First-principles data

Within rev-vdW-DF2, Pt (Fm3̄m) is found to have a volume of the unit cell (4 atoms) of 61.64 Å³ and a volume per atom of 15.41 Å³.

KAgAsCl₆ (C2) was studied in r²SCAN, where its unit cell volume equals 527.0 Å³, its number of atoms in the cell equals 18 and its volume per atom equals 29.28 Å³.

Within PET-OMat-S (machine-learned potential), V₂TaNb₂C₅ (C2/m) is found to have a unit cell volume (Z = 2) of 210.9 Å³.

CsCl-type SiRu was studied in PBEsol+SOC, where its cell volume (Z = 1) equals 24.66 Å³.